compound	space group	functional	result
RbIO2Cl2	Cmcm, orthorhombic	r2SCAN+rVV10	EFG tensor eigenvalue V_zz for O 15.7 ×10²¹ V/m²; EFG asymmetry (O) 0.09; O quadrupolar coupling magnitude 9.75 MHz; highest-frequency O NQR line 2.92 MHz
C11H8Br3HgN3O	C2/m, monoclinic	r2SCAN+rVV10	EFG tensor eigenvalue V_zz for O -15.4 ×10²¹ V/m²; O quadrupolar coupling magnitude 9.54 MHz; highest-frequency O NQR line 2.86 MHz
BaLuAgSe2S	Cmcm	r2SCAN+rVV10	EFG tensor eigenvalue V_zz for S -2.84 ×10²¹ V/m²; EFG asymmetry (S) 0.70; S quadrupolar coupling magnitude 4.76 MHz; highest-frequency S NQR line 2.57 MHz
AmTaO2N	Ama2, orthorhombic	r2SCAN	EFG tensor eigenvalue V_zz for Ta 12.5 ×10²¹ V/m²; EFG asymmetry (Ta) 0.29; Ta quadrupolar coupling magnitude 955 MHz; highest-frequency Ta NQR line 203 MHz
uklonskovite (NaMg(SO4)F·2H2O)	-	r2SCAN	EFG tensor eigenvalue V_zz for F 3.28 ×10²¹ V/m²; EFG asymmetry (F) 0.58
Ca3PdSn3Ge2	P-62m, hexagonal	r2SCAN	EFG tensor eigenvalue V_zz for Ca -0.41 ×10²¹ V/m²; EFG asymmetry (Ca) 0.16; Ca quadrupolar coupling magnitude 0.408 MHz; highest-frequency Ca NQR line 0.087 MHz; EFG tensor eigenvalue V_zz for Sn -13.9 ×10²¹ V/m²; EFG asymmetry (Sn) 0.11
SrLa4Si3O13	P63, hexagonal	r2SCAN	EFG tensor eigenvalue V_zz for Sr -6.76 ×10²¹ V/m²; EFG asymmetry (Sr) 0.00; Sr quadrupolar coupling magnitude 49.8 MHz; highest-frequency Sr NQR line 8.31 MHz; EFG tensor eigenvalue V_zz for Si 0.91 ×10²¹ V/m²; EFG asymmetry (Si) 0.97
C14H15N3O	P21, monoclinic	r2SCAN+rVV10	EFG tensor eigenvalue V_zz for O -12.2 ×10²¹ V/m²; EFG asymmetry (O) 0.89; O quadrupolar coupling magnitude 7.54 MHz; highest-frequency O NQR line 2.03 MHz
SiO2	Ima2	r2SCAN	EFG tensor eigenvalue V_zz for Si 0.61 ×10²¹ V/m²; EFG asymmetry (Si) 0.55
CaLa3S4	Cmmm, orthorhombic	r2SCAN	EFG tensor eigenvalue V_zz for Ca 0.11 ×10²¹ V/m²; EFG asymmetry (Ca) 0.45; Ca quadrupolar coupling magnitude 0.112 MHz; highest-frequency Ca NQR line 0.023 MHz
YAsSe4	P-1, triclinic	r2SCAN+rVV10	EFG tensor eigenvalue V_zz for Y -2.98 ×10²¹ V/m²; EFG asymmetry (Y) 0.55; EFG tensor eigenvalue V_zz for As -3.43 ×10²¹ V/m²; EFG asymmetry (As) 0.34; As quadrupolar coupling magnitude 25.8 MHz; highest-frequency As NQR line 13.2 MHz
Ca5Pt2Bi	I4/mcm	r2SCAN	EFG tensor eigenvalue V_zz for Bi 5.84 ×10²¹ V/m²; EFG asymmetry (Bi) 0.00; Bi quadrupolar coupling magnitude 59.6 MHz; highest-frequency Bi NQR line 9.93 MHz